Simulation summary

Formula & Symmetry & Method & Energy of formation [eV/atom] \\
\hline
CuSc6Se5 & C2/m, #12 & r2SCAN & -1.57 \\
C18H12Fe2O7S & P-1, #2 & r²SCAN+rVV10 & -0.28 \\
CaLaAg4 & Imm2, #44 & r2SCAN & -0.29 \\
Ca2HgNBi & P4/mmm & PET-OMAD-S (machine-learned potential) & -0.63 \\